formula  space group  functional  result
HgCd₃S₃Te  No. 160  DFT-r2SCAN  volume of the unit cell (hexagonal axes, 24 atoms) 667.5 Å³
scandium cobalt aluminum oxide (Sc₂CoAlO₆)  No. 146  SevenNet-l3i5 (machine-learned potential)  unit cell volume (hexagonal axes) 318.2 Å³; number of atoms in the cell 30